At the r2SCAN+D3(BJ)-ATM level, triclinic Nb3 Ta1 Ti2 (No. 2) shows a cell volume of 210.0 Å³, a number of formula units Z of 2 and a volume per atom of 17.50 Å³.
According to r2SCAN meta-GGA, CdCu2SnTe3Se (Cm) has a cell volume of 460.1 Å³, a number of atoms in the cell of 16 and a volume per atom of 28.75 Å³.
At the SevenNet-0 (machine-learned potential) level, rhombohedral Cd5 Pb1 Te6 (No. 146) shows a cell volume (hexagonal axes, Z = 3) of 1372 Å³.
At the r2SCAN+rVV10 level, rhombohedral Au3 P2 Rb3 (No. 166) shows a cell volume (hexagonal axes, Z = 3) of 678.5 Å³ and a volume per atom of 28.27 Å³.
At the DFT (PBEsol) level, rhombohedral ordered GaP0.2As0.8 (No. 166) shows a cell volume (hexagonal axes) of 546.4 Å³ and a number of atoms in the cell of 30.
According to PET-OMat-S (machine-learned potential), rock-salt CaS (Fm-3m) has a cell volume of 186.8 Å³ and a number of formula units Z of 4.
At the PET-OMAD-S (machine-learned potential) level, Li2PdSb (F-43m) shows a cell volume (Z = 4) of 249.5 Å³.
At the PET-OMat-S (machine-learned potential) level, half-Heusler ScNiSb (No. 216) shows a cell volume (12 atoms) of 227.4 Å³.